Fm-3m Ag(111) on P3121 Se(10-10) by r²SCAN+rVV10 with HSE06 band edges (remark: this method failed a lab check: a barrier's change between two metals on one substrate) => electron barrier 0.55 eV, hole barrier 1.03 eV
CsCl-type NdZn (110)/cuprite Cu$_{2}$O (110) contact by r²SCAN+rVV10 with HSE06 band edges (remark: this method failed a lab check: a barrier's change between two metals on one substrate; 4f levels left out) => electron barrier 0.77 eV, hole barrier 1.18 eV
fcc Pt (100)/tetragonal Ba$_{2}$OTe (001) contact by r²SCAN+rVV10 with HSE06 band edges (remark: this method failed a lab check: a barrier's change between two metals on one substrate) => electron barrier 0.228 eV, hole barrier 2.19 eV
ZrGe2 on InGaAs2(001) by r²SCAN with HSE06 band edges (remark: this method failed a lab check: a barrier's change between two contacts on one III–V crystal; this method failed a lab check: a barrier's change between two nitrides or other such compounds on Si or Ge) => electron barrier -0.114 eV, hole barrier 0.632 eV
α-MoB (001)/tetragonal RuIn$_{3}$ (001) contact by r²SCAN+rVV10 with HSE06 band edges (remark: this method failed a lab check: a barrier's change between two metals on one substrate) => electron barrier 0.22 eV, hole barrier 0.34 eV
α-Ga$_{2}$O$_{3}$ (0001)/Zr interface by r²SCAN with HSE06 band edges (remark: this method failed its lab check) => electron barrier 0.13 eV, hole barrier 4.50 eV
Mo-for-Ni substitution at the NiSi$_{0.5}$Ge$_{0.5}$(010)/Si$_{0.5}$Ge$_{0.5}$(001) interface, at a coverage of 1.62 × 10¹⁴ atoms cm⁻² by HSE (remark: an idealized interface; the same calculation in r2SCAN failed its lab check) => electron barrier 0.77 eV, hole barrier 0.15 eV
SiGe (100)/Co interface by r²SCAN with HSE06 band edges => electron barrier 0.669 eV, hole barrier 0.365 eV
amorphous Al$_{0.9}$Si$_{0.1}$O$_{0.94}$N$_{0.4}$/4H-SiC interface by r²SCAN with hybrid band edges (remark: a learned potential made the glass; this method failed a lab check: barrier for electrons) => electron barrier 0.923 eV
CdZnTe$_{2}$ (001)/Sc$_{3}$Si$_{5}$ interface by r²SCAN with HSE06 band edges (remark: this method failed a lab check: a barrier's change between two contacts on one III–V crystal; this method failed a lab check: a barrier's change between two nitrides or other such compounds on Si or Ge) => electron barrier 0.166 eV, hole barrier 1.31 eV
GaN (10$\bar{1}$0)/Cu interface by r²SCAN with HSE06 band edges (remark: this method failed its lab check) => electron barrier 1.29 eV, hole barrier 1.87 eV; vs observed: Cu on GaN: Schottky barrier for electrons 1.41 eV (film, 5e+17 carriers per cm³, sputtered Cu, C-V)
hexagonal TaB$_{2}$ (0001)/orthorhombic ScAlN$_{2}$ (010) [wurtzite (10-10)] contact by r²SCAN+rVV10 with HSE06 band edges (remark: this method failed a lab check: a barrier's change between two metals on one substrate) => electron barrier 1.53 eV, hole barrier 2.67 eV